- HfNiGe [#186]: GGA-PBEsol cell volume 91.32 Å³, number of atoms in the cell 6
- Mg7FeV8O16 [#2]: HSE06 hybrid DFT cell volume (32 atoms) 308.2 Å³
- BaSnV2O8 [P-3m1]: r2SCAN meta-GGA volume of the conventional unit cell 196.8 Å³, number of formula units Z 1
- YSc2Ga3N6 [P3m1]: GGA-PBEsol unit cell volume 129.8 Å³, number of formula units Z 1
- La2S3 [#164]: GGA-PBEsol cell volume V 127.9 Å³, number of atoms in the cell 5
- Cs2SrSn2S4 [C2/m]: PET-OMat-S (machine-learned potential) cell volume 604.9 Å³, number of atoms in the cell 18
- MgCuAl [Imma]: r2SCAN meta-GGA unit cell volume 186.7 Å³, number of atoms in the cell 12, volume per atom 15.56 Å³
- TaPdGe2 [#129]: r2SCAN meta-GGA volume of the conventional unit cell 128.2 Å³, number of atoms in the cell 8
- 10H-ZnS [P63mc]: GGA-PBE volume of the conventional unit cell (20 atoms) 403.4 Å³
- SrHfO3 [#148]: PBE0 cell volume (hexagonal axes) 444.3 Å³, number of atoms in the cell 30
- Ir3Pt [#123]: HISS unit cell volume 56.42 Å³, number of formula units Z 1, volume per atom 14.11 Å³
- CsKSbH [P3m1]: MACE-MPA-0 (machine-learned potential) unit cell volume (Z = 1) 151.3 Å³, volume per atom 37.81 Å³
- ReNi5 [Cmmm]: HISS unit cell volume 130.7 Å³, number of formula units Z 2
- K3LiCuSiAs3 [P-6]: r²SCAN+rVV10 volume of the conventional unit cell 226.9 Å³, number of atoms in the cell 9, volume per atom 25.21 Å³
- TiVO4 [#113]: GGA-PBEsol unit-cell volume (12 atoms) 120.9 Å³
- Ge4Si3C [#8]: GGA-PBEsol cell volume V 298.8 Å³, number of formula units Z 2
- NiPdZn2As2 [#115]: HSE06 hybrid DFT unit cell volume (Z = 1) 96.82 Å³
- PbTiO2Se [#123]: GGA-PBE volume of the conventional unit cell 84.27 Å³, number of formula units Z 1
- Ba2LaRuO6 [#2]: r2SCAN meta-GGA volume of the conventional unit cell 156.8 Å³, number of atoms in the cell 10
- LiAgHgBr4 [#82]: r2SCAN meta-GGA unit cell volume 429.4 Å³, number of atoms in the cell 14, volume per atom 30.67 Å³
- CaEuFe4Si4 [#65]: GGA-PBEsol cell volume 299.2 Å³, number of atoms in the cell 20, volume per atom 14.96 Å³
- Rb2InTe2 [P21/c]: r²SCAN+rVV10 cell volume (Z = 4) 833.4 Å³
- NbWB2 [Amm2]: HSE06 hybrid DFT volume of the conventional unit cell 85.74 Å³, number of atoms in the cell 8
- tetragonal SrC2 [I4/mmm]: vdW-DF2 unit cell volume (Z = 2) 119.8 Å³
- MgAl [#187]: WC cell volume V (Z = 1) 38.32 Å³
- Y4S3O3 [Pnc2]: MACE-MPA-0 (machine-learned potential) volume of the conventional unit cell 416.6 Å³, number of formula units Z 2, volume per atom 20.83 Å³
- ordered SnS0.5Se0.5 [#123]: GGA-PBEsol cell volume 99.62 Å³, number of atoms in the cell 4
- InSnTe [P-3m1]: r²SCAN+rVV10 conventional cell volume (6 atoms) 215.4 Å³, volume per atom 35.90 Å³
- Hf4Ag3PdCu4 [Fmm2]: GGA-PBEsol unit cell volume (Z = 4) 774.5 Å³
- pyrochlore Y2Ti2O7 [Fd-3m]: HSE06+D3 conventional cell volume (88 atoms) 997.9 Å³
- Mo3VSi4 [#47]: PET-OMat-S (machine-learned potential) cell volume V 112.8 Å³, number of formula units Z 1, volume per atom 14.10 Å³
- C13H15FN2O2 [#15]: r²SCAN+rVV10 volume of the unit cell (Z = 4) 1142 Å³, volume per atom 8.650 Å³